First-principles data

IrCo2Ni (Pmmm)
functional: r2SCAN
remark: not the ground state
net magnetic moment: 5.52 μB per formula unit

CrS6V3 (P-1)
functional: r2SCAN
total spin moment: 0.00 μB per formula unit

CdZnSi2As4 (I-4)
functional: r²SCAN+rVV10
total magnetic moment per formula unit: 0.00 μB

Ag2HgSiSeS3 (Pc)
functional: r²SCANh
magnetic moment per formula unit: 0.00 μB